Simulation summary

Within r2SCAN meta-GGA, half-Heusler VRuSb (remark: the crystal is unstable) is found to have an energy cost of separating out antimony as the elemental solid of 0.09 eV per Sb atom.